DFT results

Formula  Case  Functional  Remark  Result  measured
tetragonal TiAl₃(101)/antifluorite K₂Te(111) contact  -  r2SCAN+rVV10 with HSE06 band edges  this method failed a lab check: a barrier's change between two metals on one substrate  Schottky barrier to the conduction band 0.78 eV; Schottky barrier to the valence band 2.01 eV  -
hexagonal MnSb(10-10)/orthorhombic Sr₂Ta₂O₇(010) contact  -  r2SCAN+rVV10 with HSE06 band edges  this method failed a lab check: a barrier's change between two metals on one substrate  Schottky barrier to the conduction band 1.43 eV; Schottky barrier to the valence band 2.92 eV  -
cementite-type Cr₃C(010)/tetragonal BaTiO₃(110) contact  -  r2SCAN+rVV10 with HSE06 band edges  this method failed a lab check: a barrier's change between two metals on one substrate  Schottky barrier to the conduction band 0.08 eV; Schottky barrier to the valence band 3.20 eV  -
Zr(0001) in contact with lithium metasilicate-structured Li₂SiO₃(100)  -  r2SCAN+rVV10 with HSE06 band edges  -  Schottky barrier to the conduction band 1.74 eV  -
Si(110) contacted by MoNi₃  -  r2SCAN with HSE06 band edges  this method failed its lab check  Schottky barrier to the conduction band 0.47 eV; Schottky barrier to the valence band 0.65 eV  -
a-Al₂Ba₂O₅/4H-SiC stack  -  r2SCAN with hybrid band edges  a learned potential made the glass; this method failed a lab check: barrier for electrons  conduction band offset of Al₂Ba₂O₅ with respect to 4H-SiC 0.776 eV  -
a-MgTiO₃/GaN stack  -  r2SCAN with hybrid band edges  a learned potential made the glass; this method failed a lab check: barrier for electrons  conduction band offset of MgTiO₃ with respect to GaN 0.886 eV  -
Cd₂SeTe(110) contacted by TaC  -  r2SCAN with HSE06 band edges  this method failed a lab check: a barrier's change between two contacts on one III–V crystal; this method failed a lab check: a barrier's change between two nitrides or other such compounds on Si or Ge  Schottky barrier to the conduction band -0.31 eV; Schottky barrier to the valence band 1.40 eV  -
6H-SiC(000-1) contacted by LaS  -  r2SCAN with HSE06 band edges  this method failed its lab check  Schottky barrier to the conduction band 1.99 eV; Schottky barrier to the valence band 0.91 eV  -
Bi(0001) on LaInO3(001) (orthorhombic perovskite structure)  -  r2SCAN+rVV10 with HSE06 band edges  -  Schottky barrier to the conduction band 2.02 eV  -
Pt(001)/GaN(0001) interface with Zn on the Ga site  1.42×10¹⁴ per cm²  r2SCAN meta-GGA  the cell has a built-in field; a lone dopant may differ; an idealized interface; this method failed its lab check on Si and Ge  Schottky barrier height for electrons, φBn 1.74 eV; barrier height for hole injection from the contact 0.61 eV  -
tetragonal TiAl₃(112)/scheelite CaWO₄(001) contact  -  r2SCAN+rVV10 with HSE06 band edges  this method failed a lab check: a barrier's change between two metals on one substrate  Schottky barrier to the conduction band 1.30 eV; Schottky barrier to the valence band 4.28 eV  -
GaSb(110) contacted by Tb  -  r2SCAN with HSE06 band edges  this method failed a lab check: a barrier's change between two contacts on one III–V crystal; this method failed a lab check: a barrier's change between two nitrides or other such compounds on Si or Ge; 4f levels left out  Schottky barrier to the conduction band 0.309 eV; Schottky barrier to the valence band 0.228 eV  -
a-Dy₀.₇Al₀.₃O₁.₅/4H-SiC stack  -  r2SCAN with hybrid band edges  a learned potential made the glass; this method failed a lab check: barrier for electrons; 4f levels left out  conduction band offset of Dy₀.₇Al₀.₃O₁.₅ with respect to 4H-SiC 0.335 eV  -
hexagonal Ru(10-10)/rock-salt LiF(100) contact  -  r2SCAN+rVV10 with HSE06 band edges  this method failed a lab check: a barrier's change between two metals on one substrate  Schottky barrier to the conduction band 5.55 eV; Schottky barrier to the valence band 6.30 eV  -
CdS(0001) contacted by YIr₂  -  r2SCAN with HSE06 band edges  this method failed its lab check  Schottky barrier to the conduction band -0.72 eV; Schottky barrier to the valence band 2.88 eV  -
Ir(001) on Ga2O3(100) (β-gallia structure)  -  r2SCAN+rVV10 with HSE06 band edges  -  Schottky barrier to the conduction band 0.80 eV  Ir on Ga2O3 (β): Schottky barrier for electrons 1.29 eV (n-type, e-beam evaporated contact, ideality factor 1.45, I-V)
GaAs(110) contacted by V₃Ir  -  r2SCAN with HSE06 band edges  this method failed its lab check  Schottky barrier to the conduction band 0.63 eV; Schottky barrier to the valence band 0.59 eV  -
I4/mmm TiAl3(001) on R-3m CaCN2(01-12)  -  r2SCAN+rVV10 with HSE06 band edges  this method failed a lab check: a barrier's change between two metals on one substrate  Schottky barrier to the conduction band 1.69 eV; Schottky barrier to the valence band 3.16 eV  -
cubic TiN(100)/orthorhombic BaGeO₃(001) contact  -  r2SCAN+rVV10 with HSE06 band edges  this method failed a lab check: a barrier's change between two metals on one substrate  Schottky barrier to the conduction band 0.0996 eV; Schottky barrier to the valence band 5.41 eV  -
marcasite-type CuSe₂(010)/tetragonal RbAgO(110) contact, coincidence cell 3  -  r2SCAN+rVV10 with HSE06 band edges  this method failed a lab check: a barrier's change between two metals on one substrate  Schottky barrier to the conduction band 2.05 eV; Schottky barrier to the valence band 0.833 eV  -
amorphous Hf0.8Sm0.2O1.9 on GaN  -  r2SCAN with hybrid band edges  a learned potential made the glass; this method failed a lab check: barrier for electrons; 4f levels left out  conduction band offset of Hf₀.₈Sm₀.₂O₁.₉ with respect to GaN 1.78 eV  -
amorphous B0.7Ba0.3O1.35 on GaN  -  r2SCAN with hybrid band edges  a learned potential made the glass; this method failed a lab check: barrier for electrons  conduction band offset of B₀.₇Ba₀.₃O₁.₃₅ with respect to GaN 2.88 eV  -
rhombohedral Sb(0001)/cubic BN(110) contact  -  r2SCAN+rVV10 with HSE06 band edges  this method failed a lab check: a barrier's change between two metals on one substrate  Schottky barrier to the conduction band 1.84 eV; Schottky barrier to the valence band 3.95 eV  -
Si(001) contacted by Ca₅Si₃, with Se segregated at the interface  -  r2SCAN with HSE06 band edges  this method failed its lab check  Schottky barrier to the conduction band 0.56 eV; Schottky barrier to the valence band 0.56 eV  -
fcc Au(111)/hexagonal SrAs(10-10) contact  -  r2SCAN+rVV10 with HSE06 band edges  this method failed a lab check: a barrier's change between two metals on one substrate  Schottky barrier to the conduction band 0.0461 eV; Schottky barrier to the valence band 0.525 eV  -
hexagonal Hf(0001)/orthorhombic Si₂CN₄(100) contact  -  r2SCAN+rVV10 with HSE06 band edges  this method failed a lab check: a barrier's change between two metals on one substrate  Schottky barrier to the conduction band 2.67 eV; Schottky barrier to the valence band 3.09 eV  -
cubic TiN(100)/tetragonal CuBSe₂(110) contact  -  r2SCAN+rVV10 with HSE06 band edges  this method failed a lab check: a barrier's change between two metals on one substrate  Schottky barrier to the conduction band 0.82 eV; Schottky barrier to the valence band 1.53 eV  -
α-Ga₂O₃(0001) contacted by ErBi  -  r2SCAN with HSE06 band edges  this method failed its lab check; 4f levels left out  Schottky barrier to the conduction band 0.14 eV; Schottky barrier to the valence band 4.49 eV  -
GaN(0001) contacted by Ni₅Ga₃  -  r2SCAN with HSE06 band edges  this method failed its lab check  Schottky barrier to the conduction band 0.98 eV; Schottky barrier to the valence band 2.17 eV  -
body-centered tetragonal In(001)/PbFCl-type BaHCl(001) contact  -  r2SCAN+rVV10 with HSE06 band edges  this method failed a lab check: a barrier's change between two metals on one substrate  Schottky barrier to the conduction band 1.87 eV; Schottky barrier to the valence band 2.56 eV  -
CdS(10-10) contacted by Hf₃Si₂  -  r2SCAN with HSE06 band edges  this method failed a lab check: a barrier's change between two contacts on one III–V crystal; this method failed a lab check: a barrier's change between two nitrides or other such compounds on Si or Ge  Schottky barrier to the conduction band -0.130 eV; Schottky barrier to the valence band 2.29 eV  -